Calculated properties

Calculations on Rb2Pt(H2O2)(CN)4 (C2/c, no. 15) with r2SCAN yield a modulus of elasticity in shear of 7.4 GPa, an elastic modulus (E) of 19.2 GPa, a Poisson's ratio of 0.30, a calculated density of 3.34 g/cm^3, a K of 12.4 GPa and a universal anisotropic index of 1.4.

Calculations on As4Se5 (P2_1, no. 4) with r2SCAN yield a magnetic moment per atom of 0.0 μB per atom.

With r2SCAN, we obtain for Pt7Cu3 (C2/m, no. 12) a mean atomic volume of 14 Å³ per atom.

With mTASK, we obtain for PdAg4Zn5 (P4/mmm, no. 123) a theoretical band gap of 0.0 eV.

Calculations on Ni2O3 (R-3) with r2SCAN yield a theoretical band gap of 0.8 eV.

With r2SCAN+rVV10, we obtain for MnCr2Se6 (C2/m, no. 12) a F_vib(50 K) of 30 meV per atom, a F_vib(100 K) of 26 meV per atom, a F_vib(200 K) of 6 meV per atom, a F_vib(298 K) of -24 meV per atom, a F_vib(600 K) of -161 meV per atom and a F_vib(1000 K) of -402 meV per atom.

With r2SCAN, we obtain for a (010)-oriented surface of Zr6ZnIn5 (Cmmm, no. 65) a molecular NH3 adsorption energy (DFT, r2SCAN) of -1.21 eV.

With HSE06 + spin-orbit coupling, we obtain for the In0.6875Ga0.3125As–In0.25Ga0.75As0.875Sb0.125 heterointerface, coherently strained to (001)-oriented InP a conduction band step from In0.6875Ga0.3125As to In0.25Ga0.75As0.875Sb0.125 of 0.199 eV, a valence band step from In0.25Ga0.75As0.875Sb0.125 to In0.6875Ga0.3125As of -0.118 eV, a theoretical energy gap of In0.6875Ga0.3125As of 0.477 eV and a theoretical energy gap of In0.25Ga0.75As0.875Sb0.125 of 0.558 eV.

Calculations on ordered Mg0.25Hg0.75Te (P-43m, no. 215) with r2SCAN+rVV10 yield a ΔEf of -0.4 eV/atom.

Calculations on C2H8Br2Si2 (Pbca, no. 61) with r2SCAN+rVV10 yield a ΔEf of -0.3 eV/atom.

Calculations on brackebuschite (Pb2MnV2O8(OH)) with r2SCAN+U yield a VB effective density of states at 300 K of 2.6e+20 per cm³, a ΔE to next VB (same spin) of 0.32 eV and an absolute energy difference between the majority- and minority-spin VBMs of 0.66 eV.

With r2SCAN, we obtain for HfCuGe2 (P4/nmm) a ħω_p (intraband, unscreened) of 4.88 eV, a minimum Drude plasma frequency over polarization directions of 3.79 eV, an energy of the lowest plasmon mode of 18.38 eV, a solar absorptivity of the opaque material of 41 %, a daylight transmission at 10 nm thickness of 20 % and a hyperbolic window width of 0.00 eV.

With r2SCAN, we obtain for NdTl (Pm-3m, no. 221) a plasma frequency of 3.5 eV, an rms Fermi velocity √⟨v_F²⟩ of 0.46 ×10⁶ m/s, a ħω_ln of 5.6 meV, an Allen–Dynes root-mean-square phonon frequency ω2 of 8.0 meV, an Eliashberg function moment 2∫ω α²F(ω) dω of 18 meV² and a phonon energy at which the cumulative electron-phonon coupling λ(ω) reaches half its total of 5.9 meV.

Calculations on V2FeNi (P4/mmm, no. 123) with r2SCAN yield an optical dielectric constant (real part, 633 nm) of 1.8 and an imaginary dielectric function ε2(633 nm) of 24.

Calculations on VOI2 (Immm, no. 71) with r2SCAN+U+rVV10 yield a modulus of the oxygen nuclear quadrupole coupling e²Qq/h of 0.869 MHz, a frequency of the uppermost O NQR line of 0.260 MHz, a Vzz(I) of -15.0 ×10²¹ V/m², an asymmetry parameter η of the I EFG tensor of 0.57, a modulus of the iodine nuclear quadrupole coupling e²Qq/h of 250 MHz and a frequency of the uppermost I NQR line of 71.1 MHz.

Calculations on CaZnGa3 (I-4m2, no. 119) with r2SCAN yield an electron-phonon coupling parameter λep of 0.33, a relative contribution of the three lowest phonon branches to λ of 37 %, a superconducting transition temperature of 0.00 K, an anisotropic Tc of 0.00 K, a γ (with electron-phonon mass enhancement) of 3.1 mJ/(K² mol of formula units) and a density of states at the Fermi level for both spins of 0.20 per eV per atom.